Simulation summary

Crystal; Symmetry; Method; Static frequency of the softest mode that doubles the cell at 300 K by SCPH in a potential corrected to r2SCAN [cm⁻¹]; Static frequency of the lowest optical mode at Γ at 300 K by SCPH in a potential corrected to r2SCAN [cm⁻¹]; Static frequency of the lowest optical mode at Γ, if it's polar, at 300 K by SCPH in a potential corrected to r2SCAN [cm⁻¹]; Lowest static frequency in the superlattice at 300 K by SCPH in a potential corrected to r2SCAN [cm⁻¹]; Volume at 300 K by SCPH in a potential corrected to r2SCAN [Å³ per atom]; Anharmonicity σ at 300 K by SCPH as relaxed by a learned potential corrected to r2SCAN
NaBiF4; P4/mmm; self-consistent phonons (a learned potential corrected by r²SCAN, on DFT's structure as the potential relaxed it when warm); -51; 77; 77; -51; 14.55; 0.39